Q: What does r²SCAN give for a neutral Y vacancy in YZnSn (P63/mmc) (site 2b at 0 0 0.25, Y-rich)?
A: The formation energy is 2.81 eV.

Task: estimate the r²SCAN result for NbYbO4 (C2/c) (at T = 300 K).
Answer: frequency below which heat is carried (50%) 68 cm-1 and frequency below which heat is carried (90%) 301 cm-1

Q: What does r²SCAN+rVV10 shifted to the HSE06 gap give for PuPbLiCl6 (P-31c)?
A: The refractive index at long wavelengths is 1.79, the electronic permittivity is 3.20, the refractive index at 589 nm is 1.82, the birefringence at long wavelengths is 0.022, the birefringence at 589 nm is 0.023 and the Abbe number is 40.

Task: estimate the HSE result for Sr3Na3Sb2As (P-62m).
Answer: theoretical band gap 1.67 eV

Task: estimate the GGA-PBEsol result for Zr2Sc6O(100) (C2/m) (11.6-Å-thick slab).
Answer: density of states within about 0.2 eV of the Fermi level 1.151 states/eV per atom

Task: estimate the r²SCAN result for TiLi2S3 (C2/m).
Answer: volume 16.4 Å³ per atom

Task: estimate the r²SCAN with the coupling to phonons result for Ti4N5 (I4/m).
Answer: Sommerfeld coefficient γ in r2SCAN, with any correction for spin-orbit coupling 9.39 mJ/(mol K²)

Q: What does r²SCAN+rVV10 give for SnAg2SrSe2S2 (C2)?
A: The electron density of states mass is 0.29 m_e, the effective density of conduction states at 300 K is 3.9e+18 per cm³, the distance to the next conduction band is 1.38 eV, the hole mass is 0.40 m_e, the hole density of states mass is 0.44 m_e and the effective density of valence states at 300 K is 7.2e+18 per cm³.